Computed values

Formula & Space group & Functional & Result \\
\hline
CsCl-type TmTl(100)/monoclinic Al₂O₃(100) stack & - & r2SCAN+rVV10 & shortest nearest-neighbour distance across the interface 2.30 Å; dipole-induced potential shift at the interface 1.03 eV \\
rhombohedral RbCmO₂ & R3̄m, rhombohedral & r²SCAN & average volume per atom 18.4 Å^3/atom \\